RaCa2MgSi2O8 (space group P-3)
functional: DFT (r2SCAN)
mean Bader charge (Ra): 1.64 e
mean Bader charge (Ca): 1.61 e
mean Bader charge (Mg): 1.77 e
mean Bader charge (Si): 3.29 e
mean Bader charge (O): -1.65 e

Cu2BeSiSe4 (space group I-42m), conduction electrons
functional: HSE06 + SOC
highest power factor over relaxation time (with a coefficient of at least 100 microvolt per K, 600 K): 19 ×10¹⁰ W/(m K² s)

Ni2IrInB (nickel iridium indium boride) (space group P4/mmm)
functional: DFT (r2SCAN)
states at Fermi level with spin-orbit coupling: 0.43 per eV per atom

Sb(SO4)2 (space group P-3m1)
functional: r2SCAN+rVV10
plasma frequency: 1.89 eV
rms Fermi velocity: 3.23 ×10⁵ m/s
resistivity times mean free path: 44.7 ×10⁻¹⁶ Ω m²
lowest plasma frequency: 0.35 eV
highest plasma frequency: 2.30 eV
resistivity times mean free path along best axis: 30.2 ×10⁻¹⁶ Ω m²

LaCd(110) (Pm-3m)/Ca3GeO(121) (Imma) junction
functional: r2SCAN+rVV10
shortest distance across: 2.95 Å
interface dipole: 1.38 eV

intermetallic Sr5In2Bi6 (space group Pbam), (010) face, outermost layer Sr, subsurface Bi
functional: r2SCAN+rVV10
work function: 2.23 eV

Sc2Zn2Ga (space group C2/m)
functional: DFT (r2SCAN)
calculated band gap: 0.00 eV

LaCo2Sb2 (lanthanum cobalt antimonide) (space group P4/nmm)
functional: DFT (r2SCAN)
magnetic moment: 0.18 μB/atom

C7H8O3 (space group P-1)
functional: r2SCAN+rVV10 shifted to the HSE06 gap
refractive index at 589 nm (at 25° from b): 1.53
refractive index at 589 nm (at 11° from a): 1.79
refractive index at 589 nm (nearly perpendicular to the ab plane): 2.05

Bi2S6O21 (space group P-1), (10-1) face, outermost layer O, subsurface O (out of S2O2), O, O, S2O (out of S2O2) and 2 O, from the bulk band edges
functional: DFT (r2SCAN)
surface ionization energy: 8.85 eV

GaAs (gallium arsenide), Zn–Sn complex (Zn_Ga–Sn_Ga)
functional: hybrid DFT (HSE06)
net spin moment (charge 0): 0 μB

intermetallic YbPt2 (space group Fd-3m)
functional: DFT (r2SCAN)
electrons per atom (filled shells, Yb 5d): 1.9
band centre from the Fermi level (filled shells, Yb 5d): -3.61 eV
electrons per atom (filled shells, Yb 4f): 13.7
band centre from the Fermi level (filled shells, Yb 4f): -0.29 eV
electrons per atom (filled shells, Pt 5d): 8.9
band centre from the Fermi level (filled shells, Pt 5d): -3.53 eV